Within r²SCAN, AuNbS2 in P63/mmc is found to have a unit cell volume of 150.3 Å³ and a number of atoms in the cell of 8.